Formula  Space group  Theory  Result
Zr4Zn2N  Fd-3m  DFT-r2SCAN  average QTAIM atomic volume of Zr 16.6 Å^3; average QTAIM atomic volume of Zn 20.6 Å^3; average QTAIM atomic volume of N 12.7 Å^3
V3Ni2Ir3  Immm  DFT-r2SCAN  average QTAIM atomic volume of V 9.0 Å^3; average QTAIM atomic volume of Ni 11.3 Å^3; average QTAIM atomic volume of Ir 17.9 Å^3
RhPt2Au  R-3m  DFT-r2SCAN  average QTAIM atomic volume of Rh 13.9 Å^3; average QTAIM atomic volume of Pt 16.1 Å^3; average QTAIM atomic volume of Au 16.1 Å^3
ordered W1.5Mo1.5B2  Amm2  DFT-r2SCAN  average QTAIM atomic volume of W 13.7 Å^3; average QTAIM atomic volume of Mo 12.5 Å^3; average QTAIM atomic volume of B 9.0 Å^3
HfNbC2  P4/mmm  DFT-r2SCAN  average QTAIM atomic volume of Hf 10.7 Å^3; average QTAIM atomic volume of Nb 11.2 Å^3; average QTAIM atomic volume of C 12.7 Å^3
ScZr2Sn  P4/mmm  DFT-r2SCAN  average QTAIM atomic volume of Sc 13.2 Å^3; average QTAIM atomic volume of Zr 21.6 Å^3; average QTAIM atomic volume of Sn 32.8 Å^3
Ti3V5O16  Cm  r2SCAN+U  average QTAIM atomic volume of Ti 6.9 Å^3; average QTAIM atomic volume of V 6.9 Å^3; average QTAIM atomic volume of O 13.0 Å^3
Sc3CoSi3  C2/m  DFT-r2SCAN  average QTAIM atomic volume of Sc 11.4 Å^3; average QTAIM atomic volume of Co 15.4 Å^3; average QTAIM atomic volume of Si 22.2 Å^3
Cs2Ag2Se3  C2/c  r2SCAN+rVV10  average QTAIM atomic volume of Cs 37.3 Å^3; average QTAIM atomic volume of Ag 24.1 Å^3; average QTAIM atomic volume of Se 31.7 Å^3
Zr3Co2Ru  Cmmm  DFT-r2SCAN  average QTAIM atomic volume of Zr 14.0 Å^3; average QTAIM atomic volume of Co 18.2 Å^3; average QTAIM atomic volume of Ru 22.5 Å^3
Cs2ReBr5Cl  I4mm  r2SCAN+rVV10  average QTAIM atomic volume of Cs 36.2 Å^3; average QTAIM atomic volume of Re 14.7 Å^3; average QTAIM atomic volume of Br 35.3 Å^3; average QTAIM atomic volume of Cl 31.3 Å^3
CaZnSi  P6_3/mmc  DFT-r2SCAN  average QTAIM atomic volume of Ca 14.2 Å^3; average QTAIM atomic volume of Zn 19.7 Å^3; average QTAIM atomic volume of Si 29.2 Å^3
K2AgCdBr5  Cmc2_1  r2SCAN+rVV10  average QTAIM atomic volume of K 21.1 Å^3; average QTAIM atomic volume of Ag 21.9 Å^3; average QTAIM atomic volume of Cd 18.4 Å^3; average QTAIM atomic volume of Br 36.7 Å^3
ScNbS4  C2/m  r2SCAN+rVV10  average QTAIM atomic volume of Sc 9.8 Å^3; average QTAIM atomic volume of Nb 11.8 Å^3; average QTAIM atomic volume of S 26.2 Å^3
Sr6PtAg2N  P2_1/c  DFT-r2SCAN  average QTAIM atomic volume of Sr 23.6 Å^3; average QTAIM atomic volume of Pt 44.9 Å^3; average QTAIM atomic volume of Ag 53.5 Å^3; average QTAIM atomic volume of N 23.6 Å^3
BiInNbO6  P42nm  DFT-r2SCAN  average QTAIM atomic volume of Bi 15.3 Å^3; average QTAIM atomic volume of In 11.7 Å^3; average QTAIM atomic volume of Nb 9.2 Å^3; average QTAIM atomic volume of O 13.8 Å^3
Ag6SiO4(SeO4)  I4_1/amd  DFT-r2SCAN  average QTAIM atomic volume of Ag 18.0 Å^3; average QTAIM atomic volume of Si 2.8 Å^3; average QTAIM atomic volume of Se 8.0 Å^3; average QTAIM atomic volume of O 13.1 Å^3
ScHfIn2  P4/mmm  DFT-r2SCAN  average QTAIM atomic volume of Sc 13.9 Å^3; average QTAIM atomic volume of Hf 18.8 Å^3; average QTAIM atomic volume of In 27.1 Å^3
C8H7BF3K  Pca2_1  r2SCAN+rVV10  average QTAIM atomic volume of K 19.6 Å^3; average QTAIM atomic volume of B 1.4 Å^3; average QTAIM atomic volume of C 12.0 Å^3; average QTAIM atomic volume of H 6.7 Å^3; average QTAIM atomic volume of F 15.6 Å^3
CuAl  P6/mmm  DFT-r2SCAN  average QTAIM atomic volume of Cu 19.1 Å^3; average QTAIM atomic volume of Al 10.7 Å^3
Sc3NiPt2  P-3m1  DFT-r2SCAN  average QTAIM atomic volume of Sc 10.3 Å^3; average QTAIM atomic volume of Ni 18.8 Å^3; average QTAIM atomic volume of Pt 26.4 Å^3
Rh9Ir2Pd  P4/mmm  DFT-r2SCAN  average QTAIM atomic volume of Rh 13.6 Å^3; average QTAIM atomic volume of Ir 15.2 Å^3; average QTAIM atomic volume of Pd 14.1 Å^3
Fe2NiB  Pnma  DFT-r2SCAN  average QTAIM atomic volume of Fe 10.0 Å^3; average QTAIM atomic volume of Ni 10.9 Å^3; average QTAIM atomic volume of B 8.1 Å^3
CmBN2  R-3c  DFT-r2SCAN  average Bader volume of Cm 16.9 Å^3; average QTAIM atomic volume of B 2.0 Å^3; average QTAIM atomic volume of N 14.4 Å^3
Bi2CuMnSe5  Cmc2_1  r2SCAN+rVV10  average QTAIM atomic volume of Bi 24.5 Å^3; average QTAIM atomic volume of Cu 13.3 Å^3; average QTAIM atomic volume of Mn 11.8 Å^3; average QTAIM atomic volume of Se 28.0 Å^3
AuSb2As  Pmm2  DFT-r2SCAN  average QTAIM atomic volume of Au 24.6 Å^3; average QTAIM atomic volume of Sb 23.9 Å^3; average QTAIM atomic volume of As 23.5 Å^3
YRe4B4  P42/nmc  DFT-r2SCAN  average QTAIM atomic volume of Y 13.3 Å^3; average QTAIM atomic volume of Re 15.5 Å^3; average QTAIM atomic volume of B 8.4 Å^3
Fe6GaSi  P4/mmm  DFT-r2SCAN  average QTAIM atomic volume of Fe 11.3 Å^3; average QTAIM atomic volume of Ga 12.9 Å^3; average QTAIM atomic volume of Si 13.6 Å^3
ordered Cu4Se0.5S2.5  F-43m  DFT-r2SCAN  average QTAIM atomic volume of Cu 13.1 Å^3; average QTAIM atomic volume of Se 27.4 Å^3; average QTAIM atomic volume of S 20.0 Å^3
Ti2MoAu  P4/mmm  DFT-r2SCAN  average QTAIM atomic volume of Ti 10.4 Å^3; average QTAIM atomic volume of Mo 20.5 Å^3; average QTAIM atomic volume of Au 23.5 Å^3
GeSiON2  P2_1  DFT-r2SCAN  average QTAIM atomic volume of Ge 8.2 Å^3; average QTAIM atomic volume of Si 3.1 Å^3; average QTAIM atomic volume of O 18.3 Å^3; average QTAIM atomic volume of N 17.0 Å^3
CaAu4Ga2  I4/mmm  DFT-r2SCAN  average QTAIM atomic volume of Ca 12.9 Å^3; average QTAIM atomic volume of Au 22.4 Å^3; average QTAIM atomic volume of Ga 14.0 Å^3